Calculations on VAu2 [Cmcm] with PBE0 yield a cell volume of 204.6 Å³ and a number of atoms in the cell of 12.